V$_3$AsTe$_3$ (P6$_3$/m, hexagonal) (T = 600 K) was studied in r2SCAN, where its median MFP of heat-carrying phonons equals 29 nm, its median group velocity of heat-carrying phonons equals 2.2 km s⁻¹ and its median phonon scattering time for heat-carrying modes equals 12 ps.
Within r2SCAN, Na$_2$MgCl$_4$ (Pbam, orthorhombic) (T = 300 K) is found to have a median MFP of heat-carrying phonons of 3.9 nm, a median group velocity of heat-carrying phonons of 2.3 km s⁻¹ and a median phonon scattering time for heat-carrying modes of 1.8 ps.
BaLaAgS$_3$ (Pnma, orthorhombic) (T = 300 K) was studied in r²SCAN+rVV10, where its median MFP of heat-carrying phonons equals 15 nm, its median group velocity of heat-carrying phonons equals 1.7 km s⁻¹ and its median phonon scattering time for heat-carrying modes equals 10 ps.
Within r2SCAN, Ho2S3 (Pnma) (at 600 K) is found to have a median MFP of heat-carrying phonons of 12 nm, a median group velocity of heat-carrying phonons of 2.3 km s⁻¹ and a median phonon scattering time for heat-carrying modes of 5.1 ps.
Within r²SCAN+U, Ba$_3$MnHf$_2$O$_9$ (P$\bar{3}$m1, trigonal) (T = 600 K) is found to have a median MFP of heat-carrying phonons of 26 nm, a median group velocity of heat-carrying phonons of 2.9 km s⁻¹ and a median phonon scattering time for heat-carrying modes of 7.5 ps.
Al$_3$O$_3$(PO$_4$) (R3m, rhombohedral) (T = 300 K) was studied in r2SCAN, where its median MFP of heat-carrying phonons equals 49 nm, its median group velocity of heat-carrying phonons equals 4.6 km s⁻¹ and its median phonon scattering time for heat-carrying modes equals 8.8 ps.
Within r2SCAN, BaLa$_2$MnS$_5$ (I4/mcm, tetragonal) (T = 300 K) is found to have a median MFP of heat-carrying phonons of 15 nm, a median group velocity of heat-carrying phonons of 2.3 km s⁻¹ and a median phonon scattering time for heat-carrying modes of 6.3 ps.
Within r²SCAN+rVV10, ordered Hg$_{0.5}$Zn$_{0.5}$Te (R3m, rhombohedral) (T = 300 K) is found to have a median MFP of heat-carrying phonons of 13 nm, a median group velocity of heat-carrying phonons of 1.5 km s⁻¹ and a median phonon scattering time for heat-carrying modes of 6.7 ps.